Computed values

When V2WB6 [P6/mmm] is calculated with r²SCAN, the N(EF) including spin-orbit coupling is 0.38 per eV per atom and the atomisation energy per atom including spin-orbit effects is 6.54 eV atom⁻¹. When Pt4IrV5 [P4/mmm] is calculated with r²SCAN, the N(EF) including spin-orbit coupling is 0.66 per eV per atom and the atomisation energy per atom including spin-orbit effects is 5.63 eV atom⁻¹. We ran r²SCAN on Sn2CuLa [Cmcm] and found that its N(EF) including spin-orbit coupling is 0.25 per eV per atom. We ran r²SCAN on In5Ir2 [C2/c] and found that its N(EF) including spin-orbit coupling is 0.30 per eV per atom. We ran r²SCAN on SrPt3P [Cmcm] and found that its N(EF) including spin-orbit coupling is 0.45 per eV per atom. When Sn4GaAg3Ba2 [P-4m2] is calculated with r²SCAN, the N(EF) including spin-orbit coupling is 0.37 per eV per atom. We ran r²SCAN on PtNi2 [Pnma] and found that its N(EF) including spin-orbit coupling is 0.71 per eV per atom and its atomisation energy per atom including spin-orbit effects is 4.84 eV atom⁻¹. We ran r²SCAN on Sn2Ca7GeN2 [Cmmm] and found that its N(EF) including spin-orbit coupling is 0.08 per eV per atom. We ran r²SCAN on MoWV2C3 [Cm] and found that its N(EF) including spin-orbit coupling is 0.51 per eV per atom. We ran r²SCAN on Sn3Ru4Zr [I4/mmm] and found that its N(EF) including spin-orbit coupling is 0.22 per eV per atom. When BiSnIn2 [P4/mmm] is calculated with r²SCAN+rVV10, the N(EF) including spin-orbit coupling is 0.47 per eV per atom. When TiNi3-type ThPd3 [P63/mmc] is calculated with r²SCAN, the N(EF) including spin-orbit coupling is 0.22 per eV per atom.